Bi2 Br1 I1 O2 (space group Pmn2₁) by SevenNet-0 (machine-learned potential) → volume of the unit cell 310.4 Å³, number of formula units Z 2
C15 ScIr2 (space group Fd-3m) by r2SCAN → volume of the unit cell (24 atoms) 398.5 Å³, volume per atom 16.60 Å³
LaAlO₃ (lanthanum aluminium oxide) (space group I4/mcm) by r2SCAN → volume of the unit cell 217.5 Å³, number of atoms in the cell 20
Ga2 S2 Se2 Zn1 (space group C2) by r2SCAN → volume of the unit cell (14 atoms) 313.7 Å³
HgPtV2O8 (space group C2/m) by r2SCAN → volume of the unit cell (Z = 2) 329.0 Å³, volume per atom 13.71 Å³
In2 N1 (space group P3̄m1) by r2SCAN → volume of the unit cell 234.5 Å³, number of formula units Z 4, volume per atom 19.54 Å³
S1 Te3 Ti2 (space group Pm) by r2SCAN+rVV10 → volume of the unit cell (6 atoms) 154.7 Å³
RbNaMnCl4 (space group P21/m) by r2SCAN+U+rVV10 → volume of the unit cell 389.1 Å³, number of formula units Z 2